DFT results

YLuAl2O6 in R3 was studied in DFT (PBEsol), where its conventional cell volume (hexagonal axes, Z = 3) equals 333.8 Å³.
Within DFT (PBEsol), orthorhombic CeRu2BP in Cmcm, no. 63 is found to have a conventional cell volume of 300.7 Å³ and a number of formula units Z of 4.
Within DFT (PBEsol), cubic antiperovskite Ca3NSb is found to have a unit cell volume of 111.3 Å³ and a number of formula units Z of 1.
orthorhombic IrPS in Pca2_1, no. 29 was studied in DFT (r2SCAN), where its cell volume V (12 atoms) equals 182.3 Å³.
Within PET-OMat-S (machine-learned potential), orthorhombic PbSnSeS in Pmm2, no. 25 is found to have a volume of the conventional unit cell of 222.6 Å³ and a number of atoms in the cell of 8.
monoclinic VW2N3 in Cm, no. 8 was studied in DFT (r2SCAN), where its volume of the unit cell equals 115.8 Å³ and its number of formula units Z equals 2.
orthorhombic HfPtSi in Pnma, no. 62 was studied in DFT (PBEsol), where its cell volume equals 189.0 Å³ and its number of formula units Z equals 4.
Within DFT (PBEsol), hexagonal yttrium fluorosulfide in P-6m2, no. 187 is found to have a conventional cell volume (Z = 1) of 48.92 Å³.